First-principles data

RaPtHgIn2 (I4mm) | r²SCAN+rVV10 | unit cell volume 269.8 Å³ | number of formula units Z 2
CoAg$_3$Sn$_4$ (P$\bar{3}$m1) | PBEsol | unit cell volume (Z = 1) 165.3 Å³
monoclinic benzene (C6H6) (P21/c) | LDA | unit cell volume (24 atoms) 200.0 Å³
KTlLi$_4$Nb$_2$S$_8$ (Pm) | HSE06 | unit cell volume 470.1 Å³ | number of formula units Z 1
PtSi (P2$_1$3) | PBEsol | unit cell volume (8 atoms) 118.2 Å³
Ti4Co7Ge6 (Im-3m) | PBE | unit cell volume 449.1 Å³ | number of atoms in the cell 34
Al (Fm-3m) | PBEsol | unit cell volume 64.95 Å³ | number of atoms in the cell 4 | volume per atom 16.24 Å³
Ag$_4$CdFe$_2$SnO$_8$ (P2/c) | r²SCAN | unit cell volume 434.9 Å³ | number of atoms in the cell 32
Cu2SbBr6 (C2/m) | r²SCAN+rVV10 | unit cell volume 524.2 Å³ | number of formula units Z 2
MnPt$_2$Co$_9$ (P$\bar{3}$m1) | SevenNet-l3i5 (machine-learned potential) | unit cell volume (12 atoms) 139.6 Å³
BaMn$_2$Sb$_2$O$_7$ (C2) | PBE+U | unit cell volume 414.5 Å³ | number of formula units Z 2
W$_3$Mo (P2/m) | SevenNet-l3i5 (machine-learned potential) | unit cell volume 64.56 Å³ | number of formula units Z 1
Nb$_4$B$_7$C (P$\bar{6}$m2) | HSE06 | unit cell volume 114.6 Å³ | number of atoms in the cell 12 | volume per atom 9.549 Å³
B2 YRh (Pm$\bar{3}$m) | PET-OMat-S (machine-learned potential) | unit cell volume (Z = 1) 40.42 Å³
Cr$_2$TaZrC$_4$ (P2/m) | MACE-MPA-0 (machine-learned potential) (remark: not the ground state) | unit cell volume (Z = 1) 80.72 Å³ | volume per atom 10.09 Å³
Ca2IrGa6 (C2/m) | r²SCAN | unit cell volume (18 atoms) 334.8 Å³
PtAg (Fd$\bar{3}$m) | r²SCAN | unit cell volume (Z = 16) 511.7 Å³ | volume per atom 15.99 Å³
CTe2 (P42/mnm) | PBEsol+D3 | unit cell volume (6 atoms) 192.8 Å³
Sc2InO (R-3m) | SevenNet-0 (machine-learned potential) (remark: doubtful: it relaxed to a cell whose proportions differ from the given one's by over 8%) | unit cell volume (hexagonal axes, 12 atoms) 200.8 Å³
LiSH (Ama2) | HSE06 | unit cell volume 189.2 Å³ | number of formula units Z 4 | volume per atom 15.77 Å³
ZrW$_2$ (P6$_3$/mmc) | PBEsol | unit cell volume 218.0 Å³ | number of formula units Z 4
RhGe (P6$_3$/mmc) | r²SCAN | unit cell volume 63.16 Å³ | number of atoms in the cell 4
AgZnGaS$_3$ (C222$_1$) | r²SCAN | unit cell volume 499.9 Å³ | number of formula units Z 4 | volume per atom 20.83 Å³
Cs$_3$As (P6$_3$/mmc) | PBEsol | unit cell volume 359.1 Å³ | number of atoms in the cell 8